DFT results

Rh$_4$Mg$_8$Ca (I4/mmm), palladium substituting for rhodium, Pd doping level: 25%
functional: HSE
remark: doubtful: the average over energy may be far from the value at the Fermi level itself, and can even change the other way
DOS within ~0.4 eV of E$_F$: 0.327 states/eV per atom